Simulation summary

Task: estimate the PBEsol+DMFT result for the (001) surface of Hf2CoNi6 (C2/m) (11.9 Å film).
Answer: electronic heat capacity coefficient γ 42.597 mJ/(mol K²)